Calculated properties

When Cr3WB4 (Imm2) is calculated with DFT (r2SCAN), the cell volume per atom is 8.9 Å3/atom. We ran DFT-PBEsol on Hg2ZnMg3S4Se2 (P1) and found that its cell volume per atom is 23.9 Å3/atom. When Ag2GeO4 (Fddd) is calculated with DFT (r2SCAN), the cell volume per atom is 13.0 Å3/atom. We ran DFT (r2SCAN) on In4Ba9H (I4/m) and found that its cell volume per atom is 42.1 Å3/atom. We ran DFT (r2SCAN) on ordered GeS0.5Te0.5 (R3m) (remark: doubtful: it relaxed to a cell whose proportions differ from the given one's by over 8%) and found that its cell volume per atom is 24.4 Å3/atom. We ran DFT (r2SCAN) on RhCoCr4 (F-43m) (1 + 1 superlattice) and found that its cell volume per atom is 11.7 Å3/atom. When Cu2MnCr2WSr3 (Cmcm) is calculated with DFT (r2SCAN), the cell volume per atom is 25.8 Å3/atom. When Ce2(C3H2O6)3·6H2O (R32) is calculated with r2SCAN+rVV10, the cell volume per atom is 10.7 Å3/atom. When CuCoMg2O6 (R3) is calculated with DFT-PBEsol (remark: doubtful), the cell volume per atom is 9.4 Å3/atom. We ran DFT (r2SCAN) on CeRhIn (P-62m) (-1.5% biaxial strain in the (0001) plane) and found that its cell volume per atom is 21.6 Å3/atom. When Ge3Sn3S2Se4 (P-3m1) is calculated with DFT (r2SCAN), the cell volume per atom is 23.7 Å3/atom. When HfCo2Si2 (I4/mmm) is calculated with PET-OMat-S (machine-learned potential), the cell volume per atom is 13.4 Å3/atom.